Calculated properties

Cs2CdCoO4 in I-4, no. 82 was studied in r2SCAN+U, where its volume of the unit cell (Z = 2) equals 315.2 Å³ and its volume per atom equals 19.70 Å³. NaV3O7 in Pnma, no. 62 was studied in DFT-r2SCAN, where its conventional cell volume equals 550.4 Å³ and its number of formula units Z equals 4.